Calculated properties

Rb₂Ge₂Se₅ in C2/c
functional: r²SCAN+rVV10
cell volume V (Z = 8): 2311 Å³

HfZn₃ in Cmcm
functional: r²SCAN
cell volume V (Z = 4): 251.2 Å³

ordered Mg₀.₂Cd₀.₈O in I4/m
functional: r²SCAN
cell volume V (20 atoms): 247.4 Å³

La₂Au₂Ga in P4/mbm
functional: r²SCAN
cell volume V (Z = 2): 258.1 Å³
volume per atom: 25.81 Å³

TiTa₂VO₈ in P2/m
functional: PBE
cell volume V (Z = 1): 136.7 Å³

CaSiF6 in R-3m
functional: HSE06
cell volume V (hexagonal axes, Z = 3): 264.7 Å³

AuPd₂Sn in Ama2
functional: PBE
cell volume V (16 atoms): 280.5 Å³

ordered Ta₀.₅Nb₀.₅N in Imm2
functional: LDA
cell volume V: 83.76 Å³
number of atoms in the cell: 8

iron tetraphosphide (FeP₄) in C222₁
functional: r²SCAN
cell volume V: 281.6 Å³
number of atoms in the cell: 20

TaPt2 in Fd-3m
functional: EAM (force field)
cell volume V: 403.4 Å³
number of atoms in the cell: 24
volume per atom: 16.81 Å³

Mo₂Ag₂Cu in I4mm
functional: r²SCAN
cell volume V: 152.5 Å³
number of formula units Z: 2
volume per atom: 15.25 Å³

SnV2O6 in C2/m
functional: r²SCAN
cell volume V (Z = 2): 258.3 Å³

ZrPd₂Si₂ in I4/mmm
functional: r²SCAN
cell volume V (10 atoms): 158.0 Å³

cadmium polonide (CdPo) in F4̄3m
functional: r²SCAN
cell volume V (8 atoms): 307.9 Å³
volume per atom: 38.49 Å³

Pd(SeO3)2 in P21/c
functional: r²SCAN
cell volume V (Z = 2): 259.7 Å³
volume per atom: 14.43 Å³

ordered Al₀.₅Ga₁.₅Se₂Te₀.₅S₀.₅ in Pm
functional: PET-OMat-S+D3(BJ) (machine-learned potential)
cell volume V (20 atoms): 548.3 Å³